Se1 Te1 (I4/m, #87)
functional: r²SCAN+rVV10
elastic constant (C11): 37.8 GPa
elastic constant (C12): -8.4 GPa
elastic constant (C13): 22.5 GPa
elastic constant (C33): 130 GPa
elastic constant (C44): 0.3 GPa
elastic constant (C66): 8.0 GPa

Rh5ZnIn4 (P4/mmm)
functional: r2SCAN
elastic constant (C11): 249 GPa
elastic constant (C12): 139 GPa
elastic constant (C13): 143 GPa
elastic constant (C33): 244 GPa
elastic constant (C44): 89.2 GPa
elastic constant (C66): 92.4 GPa

Ga1 S2 Y3 (Immm, #71)
functional: r2SCAN
elastic constant (C11): 141 GPa
elastic constant (C12): 22.7 GPa
elastic constant (C13): 75.5 GPa
elastic constant (C22): 192 GPa
elastic constant (C23): 24.9 GPa
elastic constant (C33): 148 GPa

B2 Ce1 Ir2 (Fddd, #70)
functional: r2SCAN
elastic constant (C44): 47.7 GPa
elastic constant (C55): 99.1 GPa
elastic constant (C66): 62.0 GPa

Ag1 Mg4 Pd5 (P4/mmm, #123)
functional: r2SCAN
remark: elastically unstable
elastic constant (C11): 108 GPa
elastic constant (C12): 123 GPa
elastic constant (C13): 94.4 GPa
elastic constant (C33): 155 GPa
elastic constant (C44): 62.9 GPa
elastic constant (C66): 68.7 GPa

Ba2 Mo1 O5 (Pna21, #33)
functional: r2SCAN
elastic constant (C11): 96.1 GPa
elastic constant (C12): 60.2 GPa
elastic constant (C13): 20.0 GPa
elastic constant (C22): 157 GPa
elastic constant (C23): 62.0 GPa
elastic constant (C33): 118 GPa

Ag4 Ba5 Mg4 (I4/m, #87)
functional: r2SCAN
elastic constant (C11): 34.7 GPa
elastic constant (C12): 19.4 GPa
elastic constant (C13): 20.4 GPa
elastic constant (C33): 38.7 GPa
elastic constant (C44): 10.4 GPa
elastic constant (C66): 12.2 GPa

Y5Ge3 (P63/mcm)
functional: r2SCAN
elastic constant (C11): 168 GPa
elastic constant (C12): 42.5 GPa
elastic constant (C13): 34.2 GPa
elastic constant (C33): 120 GPa
elastic constant (C44): 50.4 GPa

As2 Cu5 O10 (P-1, #2)
functional: r2SCAN
elastic constant (C44): 44.6 GPa
elastic constant (C55): 59.8 GPa
elastic constant (C66): 65.2 GPa
elastic constant (C14): -1.6 GPa
elastic constant (C15): -52.3 GPa
elastic constant (C16): -17.2 GPa

Ni2 Pd1 Se6 (C2/m, #12)
functional: r²SCAN+rVV10
elastic constant (C44): 31.8 GPa
elastic constant (C55): 27.8 GPa
elastic constant (C66): 40.0 GPa
elastic constant (C15): 12.5 GPa
elastic constant (C25): 15.9 GPa
elastic constant (C35): 35.2 GPa

Pt1 Ru1 V2 (Cmmm, #65)
functional: r2SCAN
elastic constant (C44): 178 GPa
elastic constant (C55): 141 GPa
elastic constant (C66): 145 GPa

Ca2 Cd1 Pt2 (Immm, #71)
functional: r2SCAN
elastic constant (C11): 144 GPa
elastic constant (C12): 88.0 GPa
elastic constant (C13): 50.4 GPa
elastic constant (C22): 142 GPa
elastic constant (C23): 41.0 GPa
elastic constant (C33): 107 GPa

Al1 Ba3 Bi3 (Cmce, #64)
functional: r²SCAN+rVV10
elastic constant (C44): 13.3 GPa
elastic constant (C55): 10.3 GPa
elastic constant (C66): 13.4 GPa

NaLaCoWO6 (P21)
functional: r²SCAN+U
elastic constant (C44): 65.4 GPa
elastic constant (C55): 63.2 GPa
elastic constant (C66): 62.7 GPa
elastic constant (C15): 4.3 GPa
elastic constant (C25): -1.2 GPa
elastic constant (C35): 5.1 GPa

C8H20Br2N2 (P21/c, #14)
functional: r²SCAN+rVV10
elastic constant (C46): -2.4 GPa

double perovskite Ca2FeMoO6
functional: r²SCAN+U
elastic constant (C44): 86.8 GPa
elastic constant (C55): 67.4 GPa
elastic constant (C66): 58.2 GPa
elastic constant (C15): 15.7 GPa
elastic constant (C25): 0.7 GPa
elastic constant (C35): 4.4 GPa

Au1 O6 Y3 (P-1, #2)
functional: r2SCAN
elastic constant (C45): 4.0 GPa
elastic constant (C46): -7.1 GPa
elastic constant (C56): -8.1 GPa

CsTmP4O12·6H2O (C2/c, #15)
functional: r2SCAN
elastic constant (C46): 2.3 GPa

Cs2 Nb1 Rb1 Te4 (I-42m, #121)
functional: r²SCAN+rVV10
remark: elastically unstable
elastic constant (C11): 29.0 GPa
elastic constant (C12): 4.8 GPa
elastic constant (C13): 4.9 GPa
elastic constant (C33): 27.9 GPa
elastic constant (C44): -2.8 GPa
elastic constant (C66): -2.1 GPa

Ca1 Fe1 O5 Ta1 (C2/c, #15)
functional: r²SCAN+U
remark: elastically unstable
elastic constant (C44): 5.7 GPa
elastic constant (C55): 79.9 GPa
elastic constant (C66): -26.7 GPa
elastic constant (C15): 45.3 GPa
elastic constant (C25): 4.2 GPa
elastic constant (C35): -15.6 GPa

Pb1 S6 Ta3 (P63/mcm, #193)
functional: r2SCAN
elastic constant (C11): 178 GPa
elastic constant (C12): 49.7 GPa
elastic constant (C13): 26.9 GPa
elastic constant (C33): 109 GPa
elastic constant (C44): 28.5 GPa

open-framework silicon (Si24)
functional: r2SCAN
elastic constant (C44): 65.3 GPa
elastic constant (C55): 46.5 GPa
elastic constant (C66): 65.5 GPa

Mo6 Nb2 Ti1 (P-1, #2)
functional: r2SCAN
elastic constant (C24): 1.7 GPa
elastic constant (C25): -19.1 GPa
elastic constant (C26): 13.0 GPa
elastic constant (C34): 0.3 GPa
elastic constant (C35): 20.9 GPa
elastic constant (C36): -12.5 GPa

CsGaTe2 (C2/c)
functional: r²SCAN+rVV10
elastic constant (C46): 0.0 GPa